[DFT (r2SCAN)] Ba2Au7Sb (P-4m2): bare intraband plasma frequency ħω_p = 3.73 eV, minimum unscreened plasma energy over polarizations = 2.20 eV, plasmonic quality factor −ε1/ε2 at 633 nm = 0.34, solar absorptance αs (opaque) = 42 %, daylight transmission at 10 nm thickness = 32 %, width of the energy range where the principal components of Re ε differ in sign = 0.00 eV
[DFT (r2SCAN)] barium rhodium arsenide (BaRh₆As₄) (P6̄m2, hexagonal): bare intraband plasma frequency ħω_p = 3.14 eV, minimum unscreened plasma energy over polarizations = 3.09 eV, position of the lowest plasmon resonance = 23.17 eV, solar absorptance αs (opaque) = 46 %, daylight transmission at 10 nm thickness = 19 %, width of the energy range where the principal components of Re ε differ in sign = 0.00 eV
[DFT (r2SCAN)] magnesium nickel rhodium phosphide (MgNi₃Rh₃P₄) (P6̄m2, hexagonal): bare intraband plasma frequency ħω_p = 3.12 eV, minimum unscreened plasma energy over polarizations = 2.99 eV, position of the lowest plasmon resonance = 20.58 eV, solar absorptance αs (opaque) = 47 %, daylight transmission at 10 nm thickness = 27 %, width of the energy range where the principal components of Re ε differ in sign = 0.00 eV
[DFT (r2SCAN)] BaMg₇Al₅ intermetallic (Imm2, orthorhombic): bare intraband plasma frequency ħω_p = 4.87 eV, minimum unscreened plasma energy over polarizations = 3.91 eV, position of the lowest plasmon resonance = 11.80 eV, plasmonic quality factor −ε1/ε2 at 633 nm = 1.0, solar absorptance αs (opaque) = 22 %, daylight transmission at 10 nm thickness = 17 %
[DFT (r2SCAN)] VMnAl intermetallic (P4/nmm, tetragonal): bare intraband plasma frequency ħω_p = 3.68 eV, minimum unscreened plasma energy over polarizations = 2.34 eV, position of the lowest plasmon resonance = 16.86 eV, solar absorptance αs (opaque) = 44 %, daylight transmission at 10 nm thickness = 18 %, width of the energy range where the principal components of Re ε differ in sign = 0.00 eV
[DFT (r2SCAN)] hafnium zirconium carbide (Hf₃ZrC₄) (Pm3̄m, cubic): bare intraband plasma frequency ħω_p = 3.33 eV, position of the lowest plasmon resonance = 16.42 eV, solar absorptance αs (opaque) = 52 %, daylight transmission at 10 nm thickness = 33 %, average interband ε₂ between 800 and 2500 nm = 24
[DFT (r2SCAN)] Ir₂ZrAl intermetallic (P4/mmm, tetragonal): bare intraband plasma frequency ħω_p = 6.33 eV, minimum unscreened plasma energy over polarizations = 6.01 eV, position of the lowest plasmon resonance = 19.68 eV, solar absorptance αs (opaque) = 45 %, daylight transmission at 10 nm thickness = 26 %, width of the energy range where the principal components of Re ε differ in sign = 0.00 eV
[DFT (r2SCAN)] TiNi₂Ir intermetallic (P4/mmm, tetragonal): bare intraband plasma frequency ħω_p = 3.84 eV, minimum unscreened plasma energy over polarizations = 3.58 eV, position of the lowest plasmon resonance = 23.07 eV, solar absorptance αs (opaque) = 37 %, daylight transmission at 10 nm thickness = 7 %, width of the energy range where the principal components of Re ε differ in sign = 0.00 eV
[DFT (r2SCAN)] TaRhPt intermetallic (Imm2, orthorhombic): bare intraband plasma frequency ħω_p = 5.38 eV, minimum unscreened plasma energy over polarizations = 4.12 eV, solar absorptance αs (opaque) = 41 %, daylight transmission at 10 nm thickness = 22 %, width of the energy range where the principal components of Re ε differ in sign = 0.00 eV, average interband ε₂ between 800 and 2500 nm = 37
[DFT (r2SCAN)] CaYZnIn (P4mm): bare intraband plasma frequency ħω_p = 4.41 eV, minimum unscreened plasma energy over polarizations = 3.79 eV, position of the lowest plasmon resonance = 12.07 eV, solar absorptance αs (opaque) = 42 %, daylight transmission at 10 nm thickness = 22 %, width of the energy range where the principal components of Re ε differ in sign = 0.00 eV
[DFT (r2SCAN)] MgRh₂In₂ intermetallic (Imma, orthorhombic): bare intraband plasma frequency ħω_p = 4.58 eV, minimum unscreened plasma energy over polarizations = 3.97 eV, position of the lowest plasmon resonance = 12.35 eV, plasmonic quality factor −ε1/ε2 at 633 nm = 0.39, solar absorptance αs (opaque) = 45 %, daylight transmission at 10 nm thickness = 42 %
[DFT (r2SCAN)] TiTaSn₄ intermetallic (I4/mcm, tetragonal): bare intraband plasma frequency ħω_p = 3.64 eV, minimum unscreened plasma energy over polarizations = 3.30 eV, position of the lowest plasmon resonance = 15.80 eV, solar absorptance αs (opaque) = 44 %, daylight transmission at 10 nm thickness = 25 %, width of the energy range where the principal components of Re ε differ in sign = 0.00 eV
[DFT (r2SCAN)] Au₂AgIn intermetallic (I4/mmm, tetragonal): bare intraband plasma frequency ħω_p = 8.71 eV, minimum unscreened plasma energy over polarizations = 8.60 eV, plasmonic quality factor −ε1/ε2 at 633 nm = 1.3, solar absorptance αs (opaque) = 19 %, daylight transmission at 10 nm thickness = 30 %, width of the energy range where the principal components of Re ε differ in sign = 0.00 eV
[DFT (r2SCAN)] La₃Cu₈Ga₃ intermetallic (C2/m, monoclinic): bare intraband plasma frequency ħω_p = 3.43 eV, minimum unscreened plasma energy over polarizations = 2.84 eV, position of the lowest plasmon resonance = 12.98 eV, plasmonic quality factor −ε1/ε2 at 633 nm = 0.28, solar absorptance αs (opaque) = 38 %, daylight transmission at 10 nm thickness = 27 %
[DFT (r2SCAN)] yttrium ruthenium boride (YRu₄B₄) (I4₁/acd, tetragonal): bare intraband plasma frequency ħω_p = 2.20 eV, minimum unscreened plasma energy over polarizations = 1.83 eV, position of the lowest plasmon resonance = 22.70 eV, solar absorptance αs (opaque) = 44 %, daylight transmission at 10 nm thickness = 17 %, width of the energy range where the principal components of Re ε differ in sign = 0.00 eV
[r2SCAN+rVV10] Ba₂Cu₂SbP (P6̄m2, hexagonal): bare intraband plasma frequency ħω_p = 1.65 eV, minimum unscreened plasma energy over polarizations = 0.91 eV, position of the lowest plasmon resonance = 0.62 eV, width of the transparent region above the plasmon frequency = 0.39 eV, solar absorptance αs (opaque) = 64 %, daylight transmission at 10 nm thickness = 35 %
[DFT (r2SCAN)] La2Pt4Ge3P (Pm): bare intraband plasma frequency ħω_p = 4.47 eV, minimum unscreened plasma energy over polarizations = 3.29 eV, position of the lowest plasmon resonance = 15.22 eV, plasmonic quality factor −ε1/ε2 at 633 nm = 0.13, solar absorptance αs (opaque) = 45 %, daylight transmission at 10 nm thickness = 38 %
[DFT (r2SCAN)] Sc₂MgPd₃ intermetallic (P3̄m1, trigonal): bare intraband plasma frequency ħω_p = 5.19 eV, position of the lowest plasmon resonance = 11.11 eV, plasmonic quality factor −ε1/ε2 at 633 nm = 0.96, solar absorptance αs (opaque) = 32 %, daylight transmission at 10 nm thickness = 53 %, width of the energy range where the principal components of Re ε differ in sign = 0.00 eV
[DFT (r2SCAN)] TiCo4Rh (F-43m): bare intraband plasma frequency ħω_p = 3.15 eV, position of the lowest plasmon resonance = 9.51 eV, plasmonic quality factor −ε1/ε2 at 633 nm = 0.23, solar absorptance αs (opaque) = 34 %, daylight transmission at 10 nm thickness = 20 %, average interband ε₂ between 800 and 2500 nm = 74
[DFT (r2SCAN)] Zr2Ta3Fe (P63/mmc): bare intraband plasma frequency ħω_p = 3.20 eV, minimum unscreened plasma energy over polarizations = 3.11 eV, position of the lowest plasmon resonance = 9.36 eV, plasmonic quality factor −ε1/ε2 at 633 nm = 0.13, solar absorptance αs (opaque) = 38 %, daylight transmission at 10 nm thickness = 18 %
[DFT (r2SCAN)] lanthanum rhodium silicide (LaRh₃Si₂) (Imma, orthorhombic): bare intraband plasma frequency ħω_p = 2.63 eV, minimum unscreened plasma energy over polarizations = 2.03 eV, position of the lowest plasmon resonance = 16.02 eV, solar absorptance αs (opaque) = 47 %, daylight transmission at 10 nm thickness = 24 %, width of the energy range where the principal components of Re ε differ in sign = 0.00 eV
[DFT (r2SCAN)] Ca₂Mg₃Cd intermetallic (P6₃/mmc, hexagonal): bare intraband plasma frequency ħω_p = 3.95 eV, minimum unscreened plasma energy over polarizations = 3.82 eV, position of the lowest plasmon resonance = 10.04 eV, plasmonic quality factor −ε1/ε2 at 633 nm = 1.8, solar absorptance αs (opaque) = 24 %, daylight transmission at 10 nm thickness = 39 %
[DFT (r2SCAN)] Au₂ZnGa₈ intermetallic (C2/m, monoclinic): bare intraband plasma frequency ħω_p = 5.72 eV, minimum unscreened plasma energy over polarizations = 5.08 eV, position of the lowest plasmon resonance = 13.24 eV, plasmonic quality factor −ε1/ε2 at 633 nm = 0.57, solar absorptance αs (opaque) = 25 %, daylight transmission at 10 nm thickness = 12 %
[DFT (r2SCAN)] SrHgCd intermetallic (P6̄m2, hexagonal): bare intraband plasma frequency ħω_p = 4.84 eV, plasmonic quality factor −ε1/ε2 at 633 nm = 1.1, solar absorptance αs (opaque) = 33 %, daylight transmission at 10 nm thickness = 46 %, width of the energy range where the principal components of Re ε differ in sign = 0.00 eV